First-principles data

Calculations on Cu2BaTe2 (Pnma) with HSE06 with spin-orbit coupling where it matters, averaged at 300 K, over all directions yield a direction-averaged hole mass from HSE06 of 0.45 m0.

With r²SCAN+rVV10, we obtain for ScZnCsTe2Se (Cmcm) a mean atoms-in-molecules (AIM) charge on Cs of 0.78 e, a mean atoms-in-molecules (AIM) charge on Zn of 0.64 e, a mean atoms-in-molecules (AIM) charge on Sc of 1.75 e, a mean atoms-in-molecules (AIM) charge on Te of -1.03 e and a mean atoms-in-molecules (AIM) charge on Se of -1.10 e.

With r²SCAN+rVV10 shifted to the HSE06 gap, we obtain for Hg3S2I2 (Imma) an index of refraction along a at a wavelength of 589 nm of 2.67, a refractive index at 589 nm for light polarized along b of 2.64 and a refractive index along the c axis at 589 nm of 2.63.

With r2SCAN meta-GGA, we obtain for ZnMg3O4 (Pm-3m) an elastic shear modulus of 119 GPa and a Young's modulus of 290 GPa.